[r²SCAN] LaHfGa₂ in Cmmm: conventional cell volume = 176.6 Å³, number of formula units Z = 2
[PBEsol] FeCo₄PdPt₅Cu in Pm: unit cell volume (12 atoms) = 156.7 Å³
[PBEsol] GaBAs2 in R-3m: volume of the unit cell (hexagonal axes, Z = 3) = 185.4 Å³, volume per atom = 15.45 Å³
[r²SCAN] cubic antiperovskite Ba₃SbN in Pm-3m: unit-cell volume = 167.4 Å³, number of atoms in the cell = 5
[r²SCAN] K₂VNbO₆ in Fm-3m: volume of the unit cell = 472.1 Å³, number of formula units Z = 4
[PET-MAD-S 1.6 (machine-learned potential)] Mg₃ZnAg₂F₁₀ in Cm: unit cell volume = 397.8 Å³, number of atoms in the cell = 32, volume per atom = 12.43 Å³
[r²SCAN] RbNbO₃ in P4mm: cell volume V = 81.07 Å³, number of atoms in the cell = 5
[r2SCAN+rVV10] Tl4PbTe3 in I4/mcm: volume of the conventional unit cell (Z = 4) = 1039 Å³
[PBE] SrPbMn₄O₆ in Cmmm: volume of the unit cell (24 atoms) = 356.9 Å³
[LDA] Hg₂Ga₂Se₃Te in R3m: unit cell volume (hexagonal axes) = 660.3 Å³, number of formula units Z = 3, volume per atom = 27.51 Å³
[r2SCAN+rVV10] BiScO₃ in R3c: unit cell volume (hexagonal axes) = 408.3 Å³, number of formula units Z = 6
[PET-OMat-S (machine-learned potential)] HfZrMo₂O₈ in Pmmm: conventional cell volume = 128.8 Å³, number of atoms in the cell = 12, volume per atom = 10.74 Å³